{"formula": "CaMnOSe", "sg": "Cmc21", "xc": "r²SCAN", "elastic shear modulus [GPa]": 30.2, "elastic modulus (E) [GPa]": 78.5, "Poisson ratio (ν)": 0.30, "density ρ [g cm⁻³]": 4.04, "K [GPa]": 65.0, "universal anisotropy index A^U": 0.41}